First-principles data

Calculations on VTe2 [P-3m1] with PBEsol+DMFT at 600 K with a fixed double counting, paramagnetic yield a gap in the paramagnetic DMFT spectral function of 0.0 eV, a DMFT mass enhancement of 2.09, a coefficient of the T-linear electronic heat capacity per formula unit in DMFT of 19.6 mJ/(mol K²), a largest instantaneous local magnetic moment along one axis from DMFT of 2.16 μB and a maximum single-axis long-lived local moment of the paramagnetic phase from DMFT of 1.11 μB.